Calculated properties

Within r²SCAN, In2SnTe in I-42d, no. 122 is found to have a volume of 37 Å³/atom.

Ta3SiTe6 in Pnma, no. 62 was studied in r²SCAN, where its volume equals 27 Å³/atom.